Calculated properties

Formula	Method	Calculated lower sheet's gap [eV]	Calculated upper sheet's gap [eV]
MoS2/PtTe2 bilayer	HSE06 with r²SCAN's spin-orbit shift	0.646	2.07